Li$_{2}$La$_{8}$Si$_{6}$O$_{26}$ (space group P$\bar{6}$, hexagonal); r2SCAN; cell volume (Z = 1) 598.1 Å³
Pb$_{3}$Mg$_{2}$Se$_{3}$Te$_{2}$ (space group Imm2, orthorhombic); r2SCAN; conventional cell volume (20 atoms) 566.0 Å³
NiAs-type chromium monotelluride (space group P6$_{3}$/mmc, hexagonal); PBEsol; volume of the conventional unit cell (4 atoms) 85.25 Å³
tin(II) telluride (SnTe) (space group Cmcm, orthorhombic); rev-vdW-DF2; unit cell volume 254.5 Å³; number of atoms in the cell 8
In6GaAs7 (space group R3m); r2SCAN; unit cell volume (hexagonal axes) 1163 Å³; number of atoms in the cell 42
Sm2Cu2In (space group Cmmm); PBEsol; cell volume 222.2 Å³; number of formula units Z 2; volume per atom 22.22 Å³
Al$_{5}$Cu$_{4}$Pt$_{3}$ (space group Cmm2, orthorhombic); EAM (force field) (remark: doubtful: it relaxed to a cell whose proportions differ from the given one's by over 8%); unit cell volume (Z = 2) 348.9 Å³
CoNiBa$_{2}$O$_{6}$ (space group C2/m, monoclinic); r2SCAN+U; volume of the unit cell 265.8 Å³; number of formula units Z 2
Sn$_{3}$Zn$_{3}$S$_{4}$Se$_{2}$ (space group C2/m, monoclinic); PBEsol; conventional cell volume 491.4 Å³; number of formula units Z 2
mercury indium sulfide (HgIn$_{2}$S$_{4}$) (space group Fd$\bar{3}$m, cubic); vdW-DF2; unit cell volume (Z = 8) 1468 Å³
Ca$_{3}$PN (space group Pm$\bar{3}$m, cubic); r2SCAN; unit-cell volume (5 atoms) 103.8 Å³
SnVTi$_{2}$ (space group Ama2, orthorhombic); MACE-MPA-0 (machine-learned potential); volume of the unit cell (16 atoms) 269.5 Å³
TaCaCsS$_{4}$ (space group P2$_{1}$/m, monoclinic); r2SCAN+rVV10; volume of the conventional unit cell 414.7 Å³; number of formula units Z 2
VInNa$_{4}$O$_{6}$ (space group Cm, monoclinic); PBE+U; volume of the unit cell (Z = 2) 377.5 Å³; volume per atom 15.73 Å³
Cu$_{2}$La$_{2}$Ge$_{3}$ (space group Cmcm, orthorhombic); r2SCAN; volume of the conventional unit cell (Z = 4) 573.2 Å³
strontium aluminate (SrAl$_{2}$O$_{4}$) (space group Pnma, orthorhombic); r2SCAN+rVV10; unit-cell volume (28 atoms) 282.3 Å³; volume per atom 10.08 Å³
NbAg$_{3}$Se$_{3}$Te (space group R3m, rhombohedral); r2SCAN; volume of the conventional unit cell (hexagonal axes, Z = 3) 730.0 Å³; volume per atom 30.42 Å³
WSnCoO$_{6}$ (space group P$\bar{4}$2$_{1}$m, tetragonal); r2SCAN+U+rVV10; unit cell volume (Z = 2) 203.2 Å³; volume per atom 11.29 Å³
Si$_{4}$H$_{8}$N$_{2}$S$_{2}$ (space group C2/c, monoclinic); r2SCAN+rVV10; cell volume V (Z = 4) 880.9 Å³; volume per atom 13.76 Å³
SnIn$_{2}$Au$_{2}$Sb (space group R3m, rhombohedral); r2SCAN; unit cell volume (hexagonal axes, 18 atoms) 446.5 Å³
MoPt2-type Ni$_{2}$V; WC; volume of the conventional unit cell 66.13 Å³; number of formula units Z 2
NbTaN$_{2}$ (space group Pmc2$_{1}$, orthorhombic); PBEsol; cell volume 101.1 Å³; number of atoms in the cell 8
IrCr (space group P4/mmm, tetragonal); SevenNet-0 (machine-learned potential); volume of the conventional unit cell 26.50 Å³; number of formula units Z 1
In$_{2}$Bi$_{2}$Te$_{5}$ (space group P$\bar{3}$m1, trigonal); rev-vdW-DF2; volume of the conventional unit cell 320.9 Å³; number of formula units Z 1
Fr2LiMoI6 (space group Fm-3m); r2SCAN+U+rVV10; unit cell volume 1576 Å³; number of formula units Z 4
PdNb$_{2}$Si$_{2}$ (space group P4/mbm, tetragonal); r2SCAN; volume of the conventional unit cell (10 atoms) 151.4 Å³
CoFe$_{6}$Mo (space group P$\bar{6}$m2, hexagonal); vdW-DF-cx; volume of the conventional unit cell (8 atoms) 85.58 Å³
Sn$_{2}$Sb$_{2}$Se$_{5}$ (space group Cm, monoclinic); PET-OMat-S (machine-learned potential); unit cell volume (Z = 2) 528.4 Å³; volume per atom 29.35 Å³
Al$_{2}$PAs (space group R3m, rhombohedral); PBE; unit cell volume (hexagonal axes) 266.5 Å³; number of formula units Z 3
K2LaUTe4 (space group P2/m); r2SCAN+rVV10; volume of the unit cell 302.2 Å³; number of formula units Z 1
wurtzite LiF (space group P63mc); vdW-DF-cx; unit cell volume (Z = 2) 42.75 Å³; volume per atom 10.69 Å³
PdPb$_{2}$CaO$_{6}$ (space group Cmmm, orthorhombic); r2SCAN; unit cell volume 278.6 Å³; number of atoms in the cell 20